Simulation summary

Compound  Space group  Functional  Result
La2IrRh2Hg  C2/m, no. 12  HSE12s  density of states within about 0.4 eV of the Fermi energy 0.513 states/eV per atom; mixing energy relative to La2Rh3Hg and La2Ir3Hg in the R-3m structure 1.958 meV per atom
FeZn2  I4/mmm, no. 139  r2SCAN  magnetic moment 0.87 μ_B/atom